First-principles data

[r2SCAN meta-GGA] rhombohedral Ba2 La1 O6 Ta1 in R-3: closest Ta–O contact distance = 2.00 Å, closest La–O contact distance = 2.39 Å, closest Ba–O contact distance = 2.72 Å
[r2SCAN+U] trigonal Al2 F9 V1 in P-3m1: closest Al–F contact distance = 1.80 Å, closest V–F contact distance = 1.93 Å
[r2SCAN+U+rVV10] monoclinic Br8 Mn1 Na1 Pb2 in P2/m: closest Mn–Br contact distance = 2.62 Å, closest Na–Br contact distance = 2.89 Å, closest Pb–Br contact distance = 2.92 Å
[r2SCAN meta-GGA] tetragonal Ni10 Si2 Y1 in P4/nmm: closest Ni–Si contact distance = 2.29 Å, shortest Ni–Ni bond length = 2.36 Å, closest Y–Ni contact distance = 2.87 Å
[r2SCAN+U] monoclinic F8 Pu2 Ti1 in C2/m: closest Ti–F contact distance = 1.98 Å, closest Pu–F contact distance = 2.28 Å
[r2SCAN meta-GGA] scheelite-type calcium tungstate: closest W–O contact distance = 1.79 Å, closest Ca–O contact distance = 2.44 Å
[r2SCAN+rVV10] orthorhombic Br1 Cl3 Mg1 Rb2 in Immm: closest Mg–Cl contact distance = 2.48 Å, closest Mg–Br contact distance = 2.61 Å, closest Rb–Cl contact distance = 3.22 Å
[r2SCAN meta-GGA] Na2MgS2 in Ibam: closest Mg–S contact distance = 2.44 Å, closest Na–S contact distance = 2.75 Å
[r2SCAN meta-GGA] tetragonal Bi3 Pd12 Zn1 in P4/mmm: shortest Pd–Pd bond length = 2.73 Å, closest Pd–Zn contact distance = 2.73 Å, closest Pd–Bi contact distance = 2.81 Å
[r2SCAN meta-GGA] trigonal Ag1 Au1 Ge2 La2 in P3m1: closest Ag–Ge contact distance = 2.63 Å, closest Au–Ge contact distance = 2.63 Å, closest La–Ge contact distance = 3.17 Å
[r2SCAN meta-GGA] cubic B4 Mg1 Pt12 in Im-3: closest Pt–B contact distance = 2.11 Å, closest Mg–Pt contact distance = 2.85 Å
[r2SCAN+rVV10] monoclinic Br4 Li1 Mg1 Tl1 in P2₁/m: closest Mg–Br contact distance = 2.48 Å, closest Li–Br contact distance = 2.52 Å, closest Tl–Br contact distance = 3.31 Å